Simulation summary

Task: estimate the r²SCAN+rVV10 result for Ba2AgTe (Cmcm).
Answer: computed E_g (with SOC) 0.00 eV

Q: What does rev-vdW-DF2 give for Mg3Cd2ZnS6 (P-4m2)?
A: The computed direct gap E_g,dir is 2.132 eV.